[r2SCAN+rVV10] P4/mmm FePt(001) on Fm-3m PbSe(100): shortest nearest-neighbor distance across the interface = 2.41 Å
[r2SCAN+rVV10] Pm-3m PrCd(100) on P-3m1 CaZn2P2(10-11): shortest nearest-neighbor distance across the interface = 2.72 Å, interfacial dipole shift = -0.35 eV
[r2SCAN+rVV10] PrMg(110) (Pm-3m)/PbTiO₃(100) (P4mm) interface: shortest nearest-neighbor distance across the interface = 2.06 Å, interfacial dipole shift = -0.0190 eV
[r2SCAN+rVV10] GeO₂(10-10) (P3₁21)/Si(110) (Fd-3m) interface: shortest nearest-neighbor distance across the interface = 1.65 Å
[r2SCAN+rVV10] BiAlO₃(11-20) (R3c)/SiC(110) (F-43m) interface: shortest nearest-neighbor distance across the interface = 1.69 Å
[r2SCAN+rVV10] CoSi(110) (P2₁3)/Cs₂PbCl₆(110) (Fm-3m) interface: shortest nearest-neighbor distance across the interface = 2.11 Å, interfacial dipole shift = -1.03 eV
[r2SCAN+rVV10] LaMg₃(111) (Fm-3m)/Tl₂O(0001) (R-3m) interface: shortest nearest-neighbor distance across the interface = 3.16 Å, interfacial dipole shift = -1.46 eV
[r2SCAN+rVV10] Si₂N₂O(100) (Cmc2₁)/InN(10-10) (P6₃mc) interface: shortest nearest-neighbor distance across the interface = 1.70 Å
[r2SCAN+rVV10] SiO₂(10-10) (P3₂21)/ZnSiN₂(010) (Pna2₁) interface: shortest nearest-neighbor distance across the interface = 1.65 Å
[r2SCAN+rVV10] Pt₅Se₄(001) (P2₁/c)/GaN(110) (F-43m) interface: shortest nearest-neighbor distance across the interface = 2.15 Å, interfacial dipole shift = -0.0397 eV
[r2SCAN+rVV10] P63/mmc Zr(0001) on R-3m Bi2Te2Se(0001): shortest nearest-neighbor distance across the interface = 2.80 Å, interfacial dipole shift = -0.0893 eV
[r2SCAN+rVV10] Pnma Ni2Si(001) on P63/mmc K3Sb(10-11): shortest nearest-neighbor distance across the interface = 2.59 Å, interfacial dipole shift = 3.37 eV
[r2SCAN+rVV10] Pt(111) (Fm-3m)/ZnTiO₃(10-14) (R-3) interface: shortest nearest-neighbor distance across the interface = 1.97 Å, interfacial dipole shift = 0.364 eV
[r2SCAN+rVV10] ThTe(110) (Pm-3m)/CsPbBr₃(010) (Pnma) interface: shortest nearest-neighbor distance across the interface = 2.95 Å
[r2SCAN+rVV10] P-4m2 InGaP2(100) [zincblende (110)] on F-43m InP(100), fit 2: shortest nearest-neighbor distance across the interface = 2.20 Å
[r2SCAN+rVV10] Cr₃Si(110) (Pm-3n)/LuNiSb(110) (F-43m) interface: shortest nearest-neighbor distance across the interface = 2.45 Å, interfacial dipole shift = 0.50 eV